Simulation summary

compound; space group; functional; E_form [eV/atom]
tetragonal CsHf6Te2; I4/mmm, no. 139; r2SCAN+rVV10; -0.4